Within r2SCAN, AgAlO2 (R3m) is found to have an energy above the hull (EAH) of 80 meV atom⁻¹, an atomisation energy per atom of 5.14 eV/atom and a density ρ of 6.46 g/cm3.
CsCuB2F8 (R-3, #148) was studied in r2SCAN, where its energy above the hull (EAH) equals 55 meV atom⁻¹, its atomisation energy per atom equals 4.81 eV/atom and its density ρ equals 3.46 g/cm3.
Within r2SCAN, Ca2Ti7O16 (R-3) is found to have an energy above the hull (EAH) of 43 meV atom⁻¹, an atomisation energy per atom of 6.63 eV/atom and a density ρ of 4.29 g/cm3.
CdS2H2 (P-1, #2) was studied in r2SCAN+rVV10, where its energy above the hull (EAH) equals 28 meV atom⁻¹, its atomisation energy per atom equals 2.82 eV/atom and its density ρ equals 3.23 g/cm3.
Ca2Sb2O2Se3 (C2/m) was studied in r2SCAN, where its energy above the hull (EAH) equals 4 meV atom⁻¹, its atomisation energy per atom equals 4.14 eV/atom, its density ρ equals 4.96 g/cm3 and its DFT+SOC formation energy equals -1.635 eV/atom.
Within r2SCAN, Th3AsN3 (R-3, #148) is found to have an energy above the hull (EAH) of 3 meV atom⁻¹, an atomisation energy per atom of 6.83 eV/atom, a density ρ of 8.86 g/cm3 and a DFT+SOC formation energy of -1.822 eV/atom.
Within r2SCAN, PaNiTlS3 (Cmcm, #63) is found to have an energy above the hull (EAH) of 0.0 meV atom⁻¹, an atomisation energy per atom of 4.93 eV/atom, a density ρ of 7.07 g/cm3 and a DFT+SOC formation energy of -1.249 eV/atom.
HgSnI2 (R3m) was studied in r2SCAN+rVV10, where its energy above the hull (EAH) equals 94 meV atom⁻¹, its atomisation energy per atom equals 2.08 eV/atom, its density ρ equals 5.93 g/cm3 and its DFT+SOC formation energy equals -0.262 eV/atom.